Computed values

Crystal; Symmetry; Theory; Remark; Result
ilmenite-type CaPbO3; R-3; DFT-LDA; -; "volume of the conventional unit cell (hexagonal axes, 30 atoms) 424.4 Å³; volume per atom 14.15 Å³"
In3Ag5O4; C2/m; DFT (PBEsol); -; volume of the conventional unit cell (Z = 2) 442.3 Å³
ZnIn2S4; P4_122; r²SCAN+rVV10; -; "volume of the conventional unit cell 601.2 Å³; number of formula units Z 4; volume per atom 21.47 Å³"
V3Cr3Si2; R32; DFT (r2SCAN); -; "volume of the conventional unit cell (hexagonal axes, Z = 3) 286.3 Å³; volume per atom 11.93 Å³"
NiCuAl4; P3m1; EAM (force field); doubtful: it relaxed to a cell whose proportions differ from the given one's by over 8%; "volume of the conventional unit cell 90.21 Å³; number of atoms in the cell 6"
Nb2Pd; I4/mcm; DFT (r2SCAN); -; "volume of the conventional unit cell (12 atoms) 209.2 Å³; volume per atom 17.43 Å³"
HfZrPtAl; F-43m; DFT (PBE); -; "volume of the conventional unit cell 291.4 Å³; number of formula units Z 4"
Pb3MgSe4; R-3m; GFN1-xTB (tight binding); -; "volume of the conventional unit cell (hexagonal axes) 588.0 Å³; number of formula units Z 3"
SnPtS4; P2/m; PBE+D3(BJ); -; "volume of the conventional unit cell 120.4 Å³; number of atoms in the cell 6"
SnSiO4; Cmmm; rigid-ion Morse (force field); -; "volume of the conventional unit cell 121.0 Å³; number of formula units Z 2; volume per atom 10.08 Å³"
CsAuSe2S; C2/c; DFT (r2SCAN); -; "volume of the conventional unit cell 641.1 Å³; number of formula units Z 4"
GeSSe; P3m1; PBE+D3(BJ); -; volume of the conventional unit cell (6 atoms) 124.7 Å³